Calculations on orthorhombic BaTiO3 (010) on a CoF2 (100) substrate with r²SCAN+rVV10 yield a work of separation of 1.72 J/m², a shortest distance across of 1.92 Å and an interface dipole of -1.30 eV. Calculations on ZnSe (110) on a cubic ZrO2 (110) substrate with r²SCAN+rVV10 yield a work of separation of 0.685 J/m², a shortest distance across of 1.90 Å and an interface dipole of 1.91 eV. With r²SCAN+rVV10, we obtain for P-62m CaP(10-10) on I-42d CuGaS2(101) a work of separation of 1.16 J/m², a shortest distance across of 2.17 Å and an interface dipole of -2.41 eV. With r²SCAN+rVV10, we obtain for Ta2Se3 (10-1) on a ScF3 (110) substrate (remark: this method failed a lab check: work of separation) a work of separation of 0.422 J/m².